First-principles data

Compound, Space group, Functional, Result
AlCu2GaO4, P-3m1, PBEsol, unit cell volume 83.46 Å³; number of atoms in the cell 8
trigonal HgSnSeTe, #156, PET-OMat-S (machine-learned potential), unit cell volume (Z = 3) 431.1 Å³; volume per atom 35.93 Å³